## InGaP₂(112) [zincblende (110)]/AlGaAs₂(112) [zincblende (110)] interface, coincidence cell 2
r2SCAN+rVV10 with dielectric-dependent hybrid r2SCAN band edges results
remark: not checked against measurements
valence band discontinuity ΔEv (positive if higher in the film): -0.09 eV
conduction band discontinuity ΔEc (positive if higher in the film): -0.05 eV

## Ba₃P₁₄(011)/WS₂(0001) interface
r2SCAN+rVV10 with HSE06 band edges results
valence band discontinuity ΔEv (positive if higher in the film): -0.0566 eV
conduction band discontinuity ΔEc (positive if higher in the film): 0.874 eV

## CuGaSe₂(101)/ZnGeP₂(101) interface, coincidence cell 2
HSE06 results
remark: this method missed its lab check
valence band discontinuity ΔEv (positive if higher in the film): -0.19 eV
conduction band discontinuity ΔEc (positive if higher in the film): -0.68 eV

## Se(10-10)/CaF₂(110) interface, coincidence cell 2
r2SCAN+rVV10 with HSE06 band edges results
valence band discontinuity ΔEv (positive if higher in the film): 3.66 eV
conduction band discontinuity ΔEc (positive if higher in the film): -4.26 eV